Calculated properties

Sc5Si3(0001)/Cu(100), lattice match 2 by r2SCAN+rVV10 -> interface separation energy 3.06 J m-2, closest atomic contact across the interface 2.30 Å, ΔΦ (film relative to the substrate) -1.86 eV
HfSi(210)/Y2Si2O7(110) by r2SCAN+rVV10 (remark: this method failed a lab check: work of separation) -> interface separation energy 1.12 J m-2
Sb2Te2Se(0001)/SnO2(101) by r2SCAN+rVV10 -> interface separation energy 0.43 J m-2, closest atomic contact across the interface 2.85 Å, interfacial dipole -0.98 eV
ZnTe(100)/orthorhombic perovskite BaTiO3(100) by r2SCAN+rVV10 -> interface separation energy 0.65 J m-2, closest atomic contact across the interface 2.06 Å, interfacial dipole 0.93 eV
BeS(110)/TiO2(100) (P4_2/mnm) by r2SCAN+rVV10 -> interface separation energy 0.32 J m-2, closest atomic contact across the interface 1.59 Å, interfacial dipole 0.30 eV
La2Sn2O7(100)/SrTiO3(100) by r2SCAN+rVV10 -> interface separation energy 1.90 J m-2, closest atomic contact across the interface 1.89 Å, interfacial dipole -1.10 eV
Dy(0001)/Ti3Al(0001) by r2SCAN+rVV10 -> interface separation energy 3.02 J m-2, closest atomic contact across the interface 2.88 Å, ΔΦ (film relative to the substrate) -1.10 eV
BaMg2Bi2(10-11)/As2Te3(001) by r2SCAN+rVV10 -> interface separation energy 0.52 J m-2, closest atomic contact across the interface 2.92 Å